Simulation summary

BaRh2SnSb in I4mm
functional: r2SCAN
maximum on-site magnetic moment: 0.27 μ_B
μ_0M_s: 0.06 T
magnitude of the spin polarization at the Fermi level: 24 %
energy gain of the FM state over the most stable alternative spin configuration: 0.0 meV per magnetic atom

C14 Laves phase TiFe2 in P63/mmc, hexagonal, double counting: fixed, kelvin: 600
functional: PBEsol+DMFT at 600 K with a fixed double counting, paramagnetic
DMFT-calculated electronic gap of the paramagnet: 0.0 eV
correlation-induced mass enhancement calculated with DMFT: 1.9
γ_DMFT per f.u.: 27.6 mJ/(mol K²)
maximum single-axis long-lived local moment of the paramagnetic phase from DMFT: 0.8 μ_B
largest instantaneous local magnetic moment along one axis from DMFT: 1.98 μ_B

Ag2TcI6 in R-3
functional: HSE06+D3
magnetic moment: 0.0 μB/atom

c-boron nitride, -1.5% axial strain in the [110] direction
functional: PET-OMat-S (machine-learned potential)
energy relative to the unstrained structure: 3.939 meV atom⁻¹
uniaxial stress (+ tensile, − compressive): -13.83 GPa

Bi1 Hg1 K1 in P4/nmm, tetragonal
functional: r2SCAN+rVV10
ΔH_f: -0.3 eV per atom

Cl12 Cs4 Ge3 Mg1 in R3m, rhombohedral
functional: r2SCAN+rVV10
static ε_r: 27

Ge1 H1 Ti1 Zr1 in I4/mmm, tetragonal
functional: r2SCAN
V/N: 14 Å^3/atom

Cd2 In1 Zr4 in Cmmm, orthorhombic
functional: r2SCAN
V/N: 22 Å^3/atom